First-principles data

Bi3SbAsSe2 in P-1 / PBEsol / conventional cell volume 413.8 Å³ / number of formula units Z 2
orthorhombic Ga<sub>9</sub>Cu<sub>2</sub>Sc<sub>3</sub> in Immm, orthorhombic / r2SCAN / cell volume 459.2 Å³ / number of atoms in the cell 28 / volume per atom 16.40 Å³
rhombohedral Ru<sub>3</sub>NiPt<sub>2</sub> in R3m, rhombohedral / HSE06 / volume of the conventional unit cell (hexagonal axes, 18 atoms) 288.7 Å³
orthorhombic B<sub>2</sub>ONF in Cmcm, orthorhombic / r2SCAN+rVV10 / unit cell volume (20 atoms) 203.2 Å³
MnFeSn in Cmcm / r2SCAN / unit cell volume 191.6 Å³ / number of atoms in the cell 12 / volume per atom 15.97 Å³
LaIrB in P213 / PBE / unit cell volume (Z = 4) 217.6 Å³ / volume per atom 18.13 Å³
orthorhombic SnC<sub>2</sub>N<sub>4</sub> in Pbcn, orthorhombic / r2SCAN / volume of the unit cell 418.0 Å³ / number of formula units Z 4
zinc-blende SnSi / LAK / unit-cell volume 227.2 Å³ / number of formula units Z 4
triclinic MnLa<sub>2</sub>N<sub>3</sub> in P1, triclinic / r2SCAN / unit cell volume 367.0 Å³ / number of atoms in the cell 24 / volume per atom 15.29 Å³
Sr2Pd2In in C2/c / r2SCAN / unit cell volume 513.8 Å³ / number of formula units Z 4
tetragonal NiIr<sub>2</sub>Zr in P4/mmm, tetragonal / HSE06 / cell volume (4 atoms) 58.17 Å³ / volume per atom 14.54 Å³
L12 Pt3Cu in Pm-3m / r2SCAN / volume of the unit cell (4 atoms) 57.66 Å³
tetragonal Ni<sub>4</sub>PtWSi<sub>6</sub> in P4mm, tetragonal / r2SCAN / volume of the conventional unit cell 149.4 Å³ / number of atoms in the cell 12 / volume per atom 12.45 Å³
cubic Fe<sub>3</sub>ZnS<sub>4</sub> in P-43m, cubic / WC (remark: not the ground state; doubtful) / cell volume V (8 atoms) 119.8 Å³
Fe4Zn in R-3m / r2SCAN / cell volume V (hexagonal axes) 180.4 Å³ / number of atoms in the cell 15
trigonal Ir<sub>9</sub>Nb<sub>2</sub>Ti in P-3m1, trigonal / LDA / unit cell volume (Z = 1) 170.4 Å³
monoclinic ZrLuGe<sub>4</sub> in Pm, monoclinic / r2SCAN / unit cell volume 114.4 Å³ / number of formula units Z 1
trigonal Al<sub>2</sub>GaAs<sub>2</sub>Sb in P3m1, trigonal / r2SCAN / volume of the unit cell (Z = 1) 150.1 Å³
antiperovskite SnBa<sub>3</sub>O in Pm-3m, cubic / MACE-MPA-0 (machine-learned potential) / unit-cell volume (5 atoms) 165.8 Å³
ordered PbS0.25Se0.25Te0.5 in Pmm2, no. 25 / PBEsol / cell volume V (8 atoms) 241.8 Å³
D022 Ni<sub>3</sub>Ta in I4/mmm, tetragonal / HISS / unit cell volume 94.23 Å³ / number of formula units Z 2
orthorhombic MgCaSb<sub>2</sub> in Pmmn, orthorhombic / PET-OMAD-S (machine-learned potential) / unit-cell volume (Z = 2) 213.2 Å³ / volume per atom 26.65 Å³
AlBNP in P3m1 / PBEsol / volume of the conventional unit cell 45.74 Å³ / number of atoms in the cell 4
hexagonal MoVN<sub>2</sub> in P-6m2, hexagonal / PBEsol / unit cell volume (4 atoms) 36.50 Å³
cubic ZnBe<sub>3</sub>Se<sub>4</sub> in P-43m, cubic / PBEsol / volume of the unit cell 146.2 Å³ / number of formula units Z 1
rhombohedral Cu<sub>2</sub>NiSr in R3m, rhombohedral / r2SCAN / unit cell volume (hexagonal axes, Z = 3) 228.6 Å³ / volume per atom 19.05 Å³
Ca2WO5 in C2/c / PBEsol / conventional cell volume 415.8 Å³ / number of formula units Z 4
α-MgH<sub>2</sub> / LDA / conventional cell volume 57.30 Å³ / number of atoms in the cell 6
cubic NiRu<sub>7</sub> in Im-3m, cubic / GFN1-xTB (tight binding) / volume of the conventional unit cell 235.3 Å³ / number of formula units Z 2 / volume per atom 14.70 Å³
trigonal MoTi<sub>5</sub>C<sub>3</sub>N<sub>3</sub> in P3m1, trigonal / AM05 / unit cell volume 115.8 Å³ / number of atoms in the cell 12 / volume per atom 9.646 Å³
tetragonal CClN in I4mm, tetragonal / r2SCAN+D3(BJ) / volume of the conventional unit cell (6 atoms) 140.3 Å³
GaVTe4 in P2/m / PBE+D3(BJ) / volume of the unit cell (6 atoms) 153.5 Å³